## diamond cubic Si, substitutional Na impurity (NaSi)
r2SCAN with HSE06 band edges results
no. of unpaired electrons for defect charge 0: 1
no. of unpaired electrons for defect charge -2: 1

## Ag6W3O8(TeO3)4 [C2/c], Sb on Te's site, site 8f at 0.23 0.37 0.65
r2SCAN with HSE06 band edges results
remark: further charges may be stable
no. of unpaired electrons for defect charge 0: 1
no. of unpaired electrons for defect charge -1: 0.00

## rhombohedral Ba2CaC6O6N6 [No. 148], Mn-for-Ca substitution (MnCa)
r2SCAN with HSE06 band edges results
remark: further charges may be stable
no. of unpaired electrons for defect charge +2: 3
no. of unpaired electrons for defect charge +1: 4
no. of unpaired electrons for defect charge 0: 5

## rhombohedral ordered MgSe0.5S0.5 [No. 166], S vacancy (VS)
r2SCAN with HSE06 band edges results
no. of unpaired electrons for defect charge +2: 0.00
no. of unpaired electrons for defect charge +1: 1
no. of unpaired electrons for defect charge 0: 0.00